DFT results

Calculations on BiFr3F6 in P21/c with r²SCAN yield a volume per atom of 26.1 Å3/atom.
Calculations on AgCs2F4 in Cmce with rev-vdW-DF2 yield a lattice parameter a of 14.395 angstrom, a unit cell dimension b of 6.416 angstrom and a unit-cell edge length c of 6.415 angstrom.